DFT results

GGA-PBEsol gives the (111) facet of L12 NbZn3 in Pm-3m an E_surf of 2.14 J m⁻².

r²SCAN predicts that Pd2In3 in P-3m1 ((0001) plane strained biaxially by +1.2%) (remark: doubtful) has a strain energy of 3.203 meV per atom.

SevenNet-l3i5 (machine-learned potential) predicts that AgCuIn2S4 in I-42m (remark: without LO-TO splitting) has a highest phonon wavenumber at q = 0 (without LO–TO splitting) of 293 cm-1.

r²SCAN predicts that SrIrIn6 in Pmma has an elastic shear modulus of 29.6 GPa, a Young's modulus of 76.6 GPa, a ν of 0.29, a density of 8.10 g/cm3, a bulk modulus of 61.4 GPa and a Ranganathan–Ostoja-Starzewski anisotropy index of 0.13.

LDA predicts that Ba2IrAuN in P4/mmm has a near-Fermi-level density of states (DOS, window half-width ≈ 0.2 eV) of 0.354 states/eV per atom.

r²SCAN predicts that La2C2F in C2/c has a Drude plasma energy ħΩ_p of 2.65 eV, an rms Fermi velocity ⟨v_F²⟩^(1/2) of 4.71 ×10⁵ m/s, a figure of merit ρ0λ of 35.4 ×10⁻¹⁶ Ω m², a min. plasma freq. of 0.68 eV, a largest principal plasma frequency of 3.90 eV and a ρ0λ along the best axis of 18.6 ×10⁻¹⁶ Ω m².

r2SCAN+rVV10 gives body-centered cubic Mo(100) on a tetragonal Ba3SiO5(001) substrate a shortest distance across the interface of 2.06 Å and an interfacial dipole of 3.44 eV.

r²SCAN gives La2YSn7 in Cmmm a (ρλ)_max (worst transport axis) of 72.1 ×10⁻¹⁶ Ω m².

r²SCAN gives BaB4Se7 in Pmn2_1 a single-crystal elastic constant C11 of 98.6 GPa, a single-crystal elastic constant C12 of 36.1 GPa, a single-crystal elastic constant C13 of 25.0 GPa, a single-crystal elastic constant C22 of 123 GPa, a single-crystal elastic constant C23 of 15.7 GPa and a single-crystal elastic constant C33 of 129 GPa.

r²SCAN gives RhPtZnGa in Pmmm (remark: metallic, and in good metals electrons carry most of the heat) an electronic heat conductivity λe at room temperature by the Wiedemann–Franz–Lorenz law of 86 W/(m·K), a ratio of bulk to shear moduli (K/G) of 2.68, a longitudinal speed of sound of 4.84 km/s, a transverse acoustic velocity of 2.41 km/s, a Debye sound velocity vD of 2.71 km/s, a ΘD of 336 K and a theoretical minimum κL of 0.93 W/(m·K).

r²SCAN gives Ti4FeZn in P4/mmm a single-crystal elastic constant C11 of 258 GPa, a single-crystal elastic constant C12 of 68.2 GPa, a single-crystal elastic constant C13 of 107 GPa, a single-crystal elastic constant C33 of 174 GPa, a single-crystal elastic constant C44 of 86.9 GPa and a single-crystal elastic constant C66 of 46.9 GPa.

r2SCAN+U predicts that Mg2MnVO6 in P1 has a hole effective mass at 23° from [1−10] of 1.3 mₑ, a hole effective mass at 22° from [10−1] of 2.2 mₑ and a hole effective mass at 10° from [111] of 4.2 mₑ.